First-principles data

1. magnesium copper arsenide MgCuAs (P6₃mc, no. 186): r2SCAN energy above hull 45 meV/atom, cohesive energy 3.23 eV/atom, density 5.52 g/cm³